Calculated properties

| crystal | symmetry | functional | result |
|---|---|---|---|
| alpha-cristobalite GeO2 | P41212 | DFT (PBEsol) | cell volume 176.8 Å³; number of formula units Z 4 |
| SrAuIn | No. 62 | PET-OMat-S (machine-learned potential) | cell volume 324.4 Å³; number of atoms in the cell 12 |
| LaAlSi | No. 109 | DFT (PBE) | cell volume (12 atoms) 274.6 Å³; volume per atom 22.88 Å³ |
| RhSn2 | No. 140 | r2SCAN+rVV10 | cell volume (12 atoms) 233.5 Å³ |
| Cd3S2Se | No. 15 | GAM | cell volume 565.5 Å³; number of formula units Z 4 |
| Mg2Pb4Se5Te | No. 156 | DFT (PBEsol) | cell volume 410.3 Å³; number of atoms in the cell 12; volume per atom 34.20 Å³ |
| Sr3CaV4O12 | No. 8 | r2SCAN+U | cell volume 905.6 Å³; number of formula units Z 4; volume per atom 11.32 Å³ |
| Al2B3As5 | No. 160 | PET-OMAD-S (machine-learned potential) | cell volume (hexagonal axes) 513.9 Å³; number of formula units Z 3; volume per atom 17.13 Å³ |
| LaPtBi | No. 186 | MACE-MPA-0 (machine-learned potential) | cell volume 161.1 Å³; number of atoms in the cell 6; volume per atom 26.84 Å³ |
| Ge2Ga2Se5 | No. 164 | DFT-LDA | cell volume 186.7 Å³; number of atoms in the cell 9 |
| In2TiO5 | Pnma | r2SCANh | cell volume (Z = 4) 377.0 Å³; volume per atom 11.78 Å³ |
| MgZn3Te4 | No. 115 | PET-OMAD-S (machine-learned potential) | cell volume 234.1 Å³; number of atoms in the cell 8 |
| TaAg | No. 123 | PET-OMat-S (machine-learned potential) | cell volume 35.23 Å³; number of atoms in the cell 2 |
| GeSnS2Te2 | No. 156 | rVV10 | cell volume 160.5 Å³; number of atoms in the cell 6 |
| hexagonal NiS | - | r2SCAN+rVV10 | cell volume (4 atoms) 52.13 Å³ |
| HfTaCSi | No. 160 | DFT (r2SCAN) | cell volume (hexagonal axes, Z = 3) 176.3 Å³ |